Formula	Symmetry	Functional	Result
Cd3Hg2S4Se	R3m, no. 160	revPBE+D3(BJ)	unit cell volume (hexagonal axes) 778.7 Å³; number of formula units Z 3
Al2W3	R-3m, no. 166	r²SCAN	unit cell volume (hexagonal axes, 15 atoms) 230.7 Å³
BaSrHf2O6	P4/mmm	PET-OMat-S (machine-learned potential)	unit cell volume (10 atoms) 145.0 Å³
CoIn6	P4/mmm, no. 123	GGA-PBEsol	unit cell volume 157.6 Å³; number of formula units Z 1
BiW	P4/nmm, no. 129	r²SCAN+rVV10	unit cell volume (80 atoms) 1955 Å³
MnHf8Te6	Pmmn	r²SCAN	unit cell volume 757.2 Å³; number of formula units Z 2; volume per atom 25.24 Å³
LuNa2S3ScSe	Pm, no. 6	MACE-MPA-0 (machine-learned potential)	unit cell volume 176.0 Å³; number of atoms in the cell 8
Mg2PtRh	P4/mmm, no. 123	r²SCAN	unit cell volume 60.04 Å³; number of formula units Z 1
BaMgPb	P4/nmm, no. 129	r²SCAN	unit cell volume 205.0 Å³; number of atoms in the cell 6
Co4CrGe4Mn3	C2/m, no. 12	PET-OMat-S (machine-learned potential)	unit cell volume 295.4 Å³; number of formula units Z 2; volume per atom 12.31 Å³
Mn2Sn	I4/mmm	GGA-PBEsol	unit cell volume 85.49 Å³; number of formula units Z 2
Tl2Mn(PO4)2(OH)2	P21/c	r²SCAN+U	unit cell volume (Z = 2) 410.4 Å³
C22H25Br2NO2S2Pb	P-1, no. 2	r²SCAN+D3(BJ)	unit cell volume 1254 Å³; number of formula units Z 2
cadmium uranate (CdUO4)	Cmmm, no. 65	r²SCAN	unit cell volume 171.0 Å³; number of atoms in the cell 12
CaMgAg	Pnma	r²SCAN	unit cell volume 297.7 Å³; number of atoms in the cell 12
vanadium diselenide (VSe2)	Cmce, no. 64	r²SCAN+rVV10	unit cell volume 496.1 Å³; number of formula units Z 8
HfS4Se2V2	P-3m1, no. 164	rVV10	unit cell volume 186.5 Å³; number of formula units Z 1
As3Sc7Se	P3m1, no. 156	r²SCAN	unit cell volume (11 atoms) 249.4 Å³
SnSi9	P2/c	r²SCAN	unit cell volume 427.8 Å³; number of formula units Z 2
Ca2NiRhO6	P21/c	r²SCAN+U	unit cell volume (20 atoms) 223.6 Å³
Sr2MnSi2O7	P-421m	r²SCAN+U	unit cell volume (24 atoms) 342.0 Å³; volume per atom 14.25 Å³
Co3GeSi3W	R3, no. 146	GGA-PBEsol	unit cell volume (hexagonal axes, 24 atoms) 290.0 Å³
Br2RbTl	Fm-3m, no. 225	r²SCAN+rVV10	unit cell volume (Z = 4) 514.6 Å³
Au2Ca	Imma, no. 74	r²SCAN	unit cell volume 268.7 Å³; number of atoms in the cell 12